Calculated properties

Li3Fe2(PO4)3 (space group P21/c) | r2SCAN+U | formation energy from the elements -2.4 eV per atom
titanium tantalum carbide Ti<sub>5</sub>TaC<sub>6</sub> (space group #12) | r2SCAN | imaginary part of the interband dielectric function at 3 eV 21 | imaginary part of the interband dielectric function at 5 eV 11
Zr3Ti2Si3 (space group P63/mcm), (11-20) surface | r2SCAN | surface energy σ 2.4 J/m2
ordered Mg<sub>0.25</sub>Hg<sub>0.25</sub>Zn<sub>0.5</sub>S (space group #121), P<sub>i</sub> | r2SCAN, against HSE06's band edges | donor ionisation energy (E<sub>C</sub> − E<sub>D</sub>) 0.95 eV | defect acceptor level above the valence band edge 1.88 eV | deepest defect transition level, from the nearer of the VBM and CBM 0.95 eV
K3ErSb2O6 (space group P-3m1) | r2SCAN | electron mass m* in the basal (ab) plane 0.68 mₑ | c-axis electron effective mass 1.0 mₑ
Ca4Ga2Al (space group R-3m) | PBEsol | lowest zone-centre optic mode frequency (negative when imaginary) 88.15 1/cm | basal-plane resistivity due to electron-phonon scattering at 300 K 34.72 uOhm cm | ρ<sub>c</sub> (phonon-limited, 300 K) 50.42 uOhm cm | electron-phonon coupling strength λ 0.299 | mean free path of electrons at 300 K 6.994 nm
InGeSb (space group R3m) | PET-OMAD-S (machine-learned potential) | polycrystalline shear modulus in the Voigt-Reuss-Hill approximation 17.93 GPa | modulus of elasticity (Hill average) 46.87 GPa | stiffness matrix element C11 61.51 GPa | stiffness matrix element C12 29.68 GPa | stiffness matrix element C13 30.69 GPa | stiffness matrix element C33 59.53 GPa
AlGaAs<sub>2</sub> (100) [P-4m2] [zincblende (110)] deposited on SiGe (110) [F-43m] | r2SCAN+rVV10 with dielectric-dependent hybrid r2SCAN band edges (remark: not checked against measurements) | ΔE<sub>v</sub> (AlGaAs<sub>2</sub> relative to SiGe) -0.75 eV | ΔE<sub>c</sub> (AlGaAs<sub>2</sub> relative to SiGe) 0.09 eV
TiI2Cl (space group Amm2) | r2SCAN+U+rVV10 shifted to the HSE06 gap | refractive index n along [100] at λ = 589 nm 2.53 | refractive index n<sub>b</sub> at 589 nm 2.26 | n<sub>c</sub>(589 nm) 2.38
ordered HgTe<sub>0.5</sub>Se<sub>0.25</sub>S<sub>0.25</sub> (space group #121), holes | r2SCAN + spin-orbit coupling (remark: The undoped crystal's own electrons and holes change the coefficient by 10 μV/K or more up to 10¹⁹ per cm³ at 300 K, up to 10²⁰ at 600 K and up to 10²⁰ at 900 K, and the second set's often at heavier doping and lower temperature too. Those values, of which some even have their sign reversed, hang on the gap, and on giving electrons and holes the same relaxation time. r2SCAN usually makes a gap too narrow. HSE06 gives these bands no gap) | thermopower at 300 K for a doping level of 1e+18 cm⁻³ -25 μV/K | thermopower at 300 K for a doping level of 1e+19 cm⁻³ 131 μV/K | thermopower at 300 K for a doping level of 1e+20 cm⁻³ 103 μV/K | thermopower at 300 K for a doping level of 1e+21 cm⁻³ 37 μV/K
NiInNbSe3 (space group P21/m) | r2SCAN | product of resistivity and electron mean free path along the least favourable axis 571 ×10⁻¹⁶ Ω m²
zinc-blende ZnS (space group F-43m), Cl on S's site next to Cl on S's site | HSE06 | pairing energy (positive = bound) for Cl<sub>S</sub><sup>•</sup> + Cl<sub>S</sub><sup>•</sup> ⇌ (Cl<sub>S</sub>-Cl<sub>S</sub>)<sup>••</sup> -0.44 eV